DFT results

SCAN+rVV10 gives ZnSnTeO6 (P312, no. 149) a unit-cell volume (Z = 1) of 104.1 Å³. SCAN+rVV10 gives KRb3CdP2 (R3m, no. 160) a unit cell volume (hexagonal axes) of 808.8 Å³ and a number of formula units Z of 3. r2SCAN gives MgSiN2 (P3m1) a unit cell volume of 43.21 Å³ and a number of formula units Z of 1. HSE06 gives ordered LiGa0.5Al0.5S2 (I-4, no. 82) a cell volume V of 319.4 Å³ and a number of atoms in the cell of 16. r2SCAN+U predicts that Sr3BiFe4O12 (Pmm2, no. 25) has a cell volume V (20 atoms) of 234.0 Å³. r2SCAN gives Sr3MgSi2O8 (C2/c, no. 15) a unit cell volume of 715.7 Å³ and a number of atoms in the cell of 56. r2SCAN+rVV10 predicts that C6H11N15O6 (P-1, no. 2) has a unit cell volume of 720.5 Å³ and a number of formula units Z of 2. r2SCAN predicts that FeCoRuGa (F-43m) has a unit cell volume of 199.7 Å³ and a number of atoms in the cell of 16.